DFT results

* tetragonal ZnLu2Mg in #123: DFT (PBEsol) frequency of the lowest Γ-point optical mode (negative values denote imaginary frequencies) 79.38 1/cm, ρ_ab (phonon-limited, 300 K) 54.44 μΩ cm, phonon-limited resistivity along the c axis at 300 K 35.41 μΩ cm, λ_e-ph 0.444, electronic mean free path ℓ at 300 K 3.665 nm
* tetragonal ZnLa2BaS5 in #140: DFT (PBEsol) frequency of the lowest Γ-point optical mode (negative values denote imaginary frequencies) 62.82 1/cm, average high-frequency dielectric constant 7.273, static refractive index n(0) averaged over directions 2.697
* monoclinic PbCd2MgSSe3 in #6, same cell size and shape as MgCd2HgSSe3: DFT (PBEsol) frequency of the lowest Γ-point optical mode (negative values denote imaginary frequencies) 15.16 1/cm
* rhombohedral Lu2AsTe in #160: DFT (PBEsol) frequency of the lowest Γ-point optical mode (negative values denote imaginary frequencies) 101.1 1/cm, ρ_ab (phonon-limited, 300 K) 24.47 μΩ cm, phonon-limited resistivity along the c axis at 300 K 133.9 μΩ cm, λ_e-ph 0.267, electronic mean free path ℓ at 300 K 6.679 nm
* tetragonal In3HfZr2 in #123: PET-OMAD-S (machine-learned potential) frequency of the lowest Γ-point optical mode (negative values denote imaginary frequencies) 66.90 1/cm
* trigonal dithallium sulfide (Tl2S) in #164, same cell size and shape as Tl2Se: DFT (PBEsol) frequency of the lowest Γ-point optical mode (negative values denote imaginary frequencies) 47.95 1/cm
* tetragonal ZnCdMg2Te4 in #115, (110)-plane biaxial strain: +2%: LDA+U frequency of the lowest Γ-point optical mode (negative values denote imaginary frequencies) 32.28 1/cm, average high-frequency dielectric constant 7.142, static refractive index n(0) averaged over directions 2.672
* hcp aluminium in #194, +1.6% strain along the [0001] axis, no transverse cell relaxation: DFT-LDA frequency of the lowest Γ-point optical mode (negative values denote imaginary frequencies) 135.6 1/cm
* rhombohedral tantalum disulphide (TaS2) in #166, strained +4.5% in shear between [11-20] and [1-100]: rVV10 frequency of the lowest Γ-point optical mode (negative values denote imaginary frequencies) 201.9 1/cm
* tetragonal AuRu2Ti3 in #123: PET-OMAD-S (machine-learned potential) frequency of the lowest Γ-point optical mode (negative values denote imaginary frequencies) 61.90 1/cm
* RuRh4Ti5 in P4/mmm: hybrid DFT (HSE06) frequency of the lowest Γ-point optical mode (negative values denote imaginary frequencies) 60.53 1/cm
* cubic Au2LiSi in #225: DFT (PBEsol) frequency of the lowest Γ-point optical mode (negative values denote imaginary frequencies) 77.57 1/cm, electronic mean free path ℓ at 300 K 5.993 nm